Computed values

HSE06 gives AgTmS2 (I4_1md) (remark: without spin-orbit coupling) a valence band complexity factor N_v*K* from HSE06 of 5.7, a m_h* in the lightest direction (HSE06) of 0.42 m₀, a m_h* in the heaviest direction (HSE06) of 3.14 m₀, a HSE06 minimum direct VB1–VB2 splitting near the VBM of 0.00 eV, an assured p-type complexity factor at the HSE06 level of 5.7 and an assured hole density-of-states effective mass (HSE06) of 1.88 m₀.